{"formula": "Ba3ZnSb2O9", "sg": "P63/mmc", "case": "at 300 K", "xc": "r2SCAN meta-GGA", "lattice thermal conductivity along the a axis within a single 100 nm grain [W/(m K)]": 1.8, "b-axis lattice thermal conductivity of a single 100 nm grain [W/(m K)]": 1.8, "κ_L ∥ c (within one 100 nm grain) [W/(m K)]": 1.9}